Simulation summary

Crystal & Symmetry & Theory & Remark & Result \\
\hline
tetragonal Ag5Ga6O12 & I-4 & r2SCAN meta-GGA & - & unit-cell volume (Z = 2) 632.5 Å³ \\
cubic Ta3Mo & Fm-3m & DFT (PBE) & - & unit-cell volume (16 atoms) 281.2 Å³ \\
HgGa4As4S & R3m & MACE-MPA-0 (machine-learned potential) & - & unit-cell volume (hexagonal axes, 30 atoms) 731.6 Å³ \\
tetragonal Pt5Ni & P4/mmm & EAM (force field) & - & unit-cell volume 85.50 Å³; number of formula units Z 1 \\
YSnTe3 & R3m & r2SCAN meta-GGA & - & unit-cell volume (hexagonal axes) 514.1 Å³; number of atoms in the cell 15 \\
ZnIn4Sb4S & R3m & r2SCAN meta-GGA & - & unit-cell volume (hexagonal axes, Z = 3) 972.1 Å³ \\
orthorhombic Ba2LaAu & Pmmn & r2SCAN meta-GGA & - & unit-cell volume (8 atoms) 359.8 Å³; volume per atom 44.97 Å³ \\
PdGa & Pm-3m & HSE06 hybrid DFT & - & unit-cell volume 29.30 Å³; number of atoms in the cell 2; volume per atom 14.65 Å³ \\
2H-WSe2 & P6_3/mmc & DFT (PBE) & - & unit-cell volume 146.2 Å³; number of atoms in the cell 6 \\
Ba3MgSb2O9 & P63/mmc & DFT (PBE) & - & unit-cell volume (Z = 2) 443.4 Å³; volume per atom 14.78 Å³ \\
orthorhombic Ca2Mg2Cd7 & Ibam & DFT (PBEsol) & - & unit-cell volume 1023 Å³; number of atoms in the cell 44 \\
monoclinic SiGe2Sb4 & P2_1/m & MACE-MPA-0 (machine-learned potential) & doubtful: it relaxed to a cell whose proportions differ from the given one's by over 8% & unit-cell volume 447.0 Å³; number of formula units Z 2; volume per atom 31.93 Å³ \\
BaLa2O4 & Fd-3m & r2SCAN meta-GGA & - & unit-cell volume (Z = 8) 1155 Å³ \\
α-LaB3O6 & - & r2SCAN meta-GGA & - & unit-cell volume 422.4 Å³; number of formula units Z 4 \\
orthorhombic Ba3Dy2P4S16 & Pbcn & r2SCAN+D4 & - & unit-cell volume 2480 Å³; number of atoms in the cell 100 \\
orthorhombic NaMgSn & Imm2 & r2SCAN meta-GGA & - & unit-cell volume 317.9 Å³; number of atoms in the cell 12 \\
orthorhombic HfFe4Si2 & Pnnm & r2SCAN meta-GGA & - & unit-cell volume (Z = 2) 181.7 Å³; volume per atom 12.98 Å³ \\
Ti3TaAl2N2 & P-3m1 & DFT (PBEsol) & - & unit-cell volume (Z = 2) 208.8 Å³ \\
cubic Pt7Sn & Fm-3m & PET-OMat-S (machine-learned potential) & - & unit-cell volume (32 atoms) 516.0 Å³ \\
triclinic Ta4Ge & P1 & r2SCAN meta-GGA & - & unit-cell volume 1140 Å³; number of formula units Z 13 \\
tetragonal CBrN & P4/nmm & DFT-LDA & - & unit-cell volume (6 atoms) 123.2 Å³; volume per atom 20.54 Å³ \\
monoclinic BaIn2O4 & P2_1/c & r2SCAN+D4 & - & unit-cell volume 823.2 Å³; number of formula units Z 8 \\
hexagonal Al8CO4N4 & P6_3mc & r2SCAN meta-GGA & - & unit-cell volume 346.5 Å³; number of formula units Z 2; volume per atom 10.19 Å³ \\
orthorhombic Ti3MoSi4 & Pmmm & PET-MAD-S 1.6 (machine-learned potential) & - & unit-cell volume (8 atoms) 115.5 Å³ \\
yuanjiangite (AuSn) & - & PET-OMAD-S (machine-learned potential) & - & unit-cell volume 89.97 Å³; number of atoms in the cell 4 \\
tetragonal Th2In & I4/mcm & SevenNet-l3i5 (machine-learned potential) & - & unit-cell volume (Z = 4) 369.3 Å³ \\
rhombohedral Ag2Hf3OF12 & R-3m & r2SCAN meta-GGA & - & unit-cell volume (hexagonal axes) 1352 Å³; number of formula units Z 6 \\
trigonal Ta3TiC2Ge2 & P3m1 & r2SCAN+SOC & - & unit-cell volume (Z = 1) 111.4 Å³; volume per atom 13.92 Å³ \\
cubic Ag2Pb & Fm-3m & EAM (force field) & - & unit-cell volume (Z = 4) 304.4 Å³; volume per atom 25.37 Å³ \\
rhombohedral BaSrS2 & R-3m & r2SCAN meta-GGA & - & unit-cell volume (hexagonal axes) 363.5 Å³; number of atoms in the cell 12; volume per atom 30.29 Å³ \\
trigonal SbGa4AlN6 & P3m1 & PET-OMAD-S (machine-learned potential) & - & unit-cell volume (12 atoms) 145.6 Å³; volume per atom 12.14 Å³ \\
rhombohedral SrGe3Se4 & R3m & B3LYP & - & unit-cell volume (hexagonal axes, 24 atoms) 701.5 Å³ \\